First-principles data

r²SCAN predicts that VO2 [Fm-3m] has a second-order elastic constant C12 of 159.9 GPa, a second-order elastic constant C44 of 63.98 GPa, a largest atomic spin magnetic moment of 1.178 Bohr magnetons, a Poisson's ratio (Hill) of 0.343, a polycrystalline longitudinal sound velocity of 8.755 km/s and a transverse sound velocity vt of the polycrystalline aggregate of 4.280 km/s.